[DFT-PBEsol] WNi₅PtCu₅ (space group Cm, #8): ΔE_mix vs. Cmmm WPt₆Cu₅ and Cmmm WNi₆Cu₅ = -2.643 meV atom⁻¹